Computed values

compound	symmetry	functional	result
Sc2Pt9Ga	#123	BEEF-vdW	unit-cell volume (12 atoms) 192.8 Å³
Cd4Zn4S7Se	#156	r²SCAN+D4+SOC	unit-cell volume 359.5 Å³; number of formula units Z 1; volume per atom 22.47 Å³
Sb4O5Cl2	P21/c	r²SCAN+rVV10	unit-cell volume (22 atoms) 425.7 Å³
InHCl	#139	PET-MAD-S 1.6 (machine-learned potential)	unit-cell volume (12 atoms) 304.7 Å³; volume per atom 25.39 Å³
LiTaMoO6	#113	r2SCAN	unit-cell volume (18 atoms) 201.6 Å³; volume per atom 11.20 Å³
TeSe2O6	#14	r2SCAN	unit-cell volume 296.3 Å³; number of formula units Z 2
GaF3	#167	revTPSS	unit-cell volume (hexagonal axes, Z = 6) 293.5 Å³
Co3Os	#225	r2SCAN	unit-cell volume (Z = 4) 194.7 Å³; volume per atom 12.17 Å³
VTi2Si3C6	#156	PBEsol	unit-cell volume 136.1 Å³; number of formula units Z 1; volume per atom 11.34 Å³
CdZrCu4	#216	PBEsol	unit-cell volume 336.6 Å³; number of atoms in the cell 24; volume per atom 14.03 Å³
Cd2Ru2O7	#227	r2SCAN	unit-cell volume (Z = 8) 1041 Å³; volume per atom 11.83 Å³
OsGe	#198	optB88-vdW	unit-cell volume (Z = 4) 123.7 Å³
LiBi3O4At2	Amm2	r2SCAN	unit-cell volume 436.8 Å³; number of atoms in the cell 20
Ag3Bi8S13	C2/m	r²SCAN+rVV10	unit-cell volume (Z = 2) 1153 Å³
Sc2AgC	#166	r2SCAN	unit-cell volume (hexagonal axes, Z = 3) 206.6 Å³; volume per atom 17.22 Å³
ilmenite NiTiO3	#148	optB86b-vdW	unit-cell volume (hexagonal axes, 30 atoms) 299.7 Å³